First-principles data

## Fe3RhIr6 (P2_1/m)
DFT (r2SCAN) results
unit cell volume (20 atoms): 271.8 Å³

## Zn6Sc5N9 (R-3m)
DFT (LDA) results
conventional cell volume (hexagonal axes, 60 atoms): 651.0 Å³

## rock-salt hafnium nitride
MACE-MPA-0 (machine-learned potential) results
unit-cell volume: 93.19 Å³
number of atoms in the cell: 8
volume per atom: 11.65 Å³

## L12 scandium trialuminide
DFT (LDA) results
unit cell volume: 65.65 Å³
number of formula units Z: 1

## Ni3RhPt2 (P3m1)
hybrid DFT (HSE06) results
volume of the conventional unit cell: 80.77 Å³
number of formula units Z: 1
volume per atom: 13.46 Å³

## RbTlSb2Te4 (R-3m)
r2SCAN+rVV10 results
unit cell volume (hexagonal axes): 1682 Å³
number of formula units Z: 6
volume per atom: 35.05 Å³

## Ag4MgZn7In4Te16 (I-4)
HSEsol results
cell volume: 1958 Å³
number of formula units Z: 2

## beta-tin
r2SCAN+rVV10 results
unit cell volume (4 atoms): 108.5 Å³

## PtSeO4 (Cmcm)
DFT (r2SCAN) results
conventional cell volume (Z = 4): 287.6 Å³

## rock-salt PbSe (Fm-3m)
DFT (LDA) results
unit cell volume (Z = 4): 219.6 Å³

## Pt2Cu4Al9 (P-3m1)
DFT (PBEsol) results
cell volume V (15 atoms): 226.6 Å³

## Sr8Cu7ZnF32 (Immm)
r2SCAN+U results
conventional cell volume: 1357 Å³
number of formula units Z: 2
volume per atom: 14.14 Å³

## PbSi3C2Ge2 (P3m1)
r2SCAN+rVV10 results
unit cell volume (8 atoms): 131.4 Å³
volume per atom: 16.42 Å³

## K2Se2S (Cmc21)
r2SCAN+rVV10 results
conventional cell volume (Z = 4): 584.4 Å³

## InGa (Cmmm)
hybrid DFT (HSE06) results
volume of the unit cell: 90.55 Å³
number of formula units Z: 2

## AcPtAl4Si2 (P4/mmm)
DFT (r2SCAN) results
unit-cell volume: 151.5 Å³
number of formula units Z: 1

## MgTe (Fm-3m)
DFT (PBEsol) results
volume of the unit cell: 206.1 Å³
number of atoms in the cell: 8

## CrSbO4 (chromium antimonate) (Cmcm)
DFT (r2SCAN) results
remark: not the ground state
conventional cell volume (24 atoms): 293.0 Å³

## Ga2N (R3m)
DFT (r2SCAN) results
volume of the conventional unit cell (hexagonal axes, Z = 18): 736.6 Å³

## MgCd2SSe2 (Imm2)
DFT (r2SCAN) results
unit cell volume: 320.2 Å³
number of formula units Z: 2
volume per atom: 26.69 Å³

## NiAgB2F8 (P-3m1)
SevenNet-l3i5 (machine-learned potential) results
conventional cell volume: 174.4 Å³
number of atoms in the cell: 12
volume per atom: 14.54 Å³

## Lu5Tc2O12 (C2/m)
DFT (r2SCAN) results
cell volume (Z = 2): 472.0 Å³

## In2NP (P-6m2)
rev-vdW-DF2 results
cell volume (Z = 1): 99.40 Å³

## Ta5Mo (P-1)
DFT (r2SCAN) results
cell volume V: 105.6 Å³
number of formula units Z: 1

## CuCd2GaSe4 (I-4)
DFT (PBEsol) results
unit cell volume (16 atoms): 393.1 Å³

## SrCuAs (I4_1md)
DFT (r2SCAN) results
cell volume V: 268.6 Å³
number of formula units Z: 4
volume per atom: 22.39 Å³

## AgInSn3 (C2/m)
PET-MAD-S 1.6 (machine-learned potential) results
conventional cell volume: 522.9 Å³
number of atoms in the cell: 20

## Ga4SbAsBi2 (I-4)
PBE0 results
cell volume: 458.4 Å³
number of formula units Z: 2

## Ag4TiGeS6 (P1)
DFT (r2SCAN) results
cell volume: 268.6 Å³
number of formula units Z: 1

## CuAu-ordered InGaP2
DFT (PBEsol) results
unit-cell volume: 92.08 Å³
number of atoms in the cell: 4

## Ga4SbAs2P (P-42m)
GFN1-xTB (tight binding) results
volume of the unit cell: 198.6 Å³
number of formula units Z: 1

## Ag3PO4 (P-43n)
DFT (r2SCAN) results
unit-cell volume (16 atoms): 218.2 Å³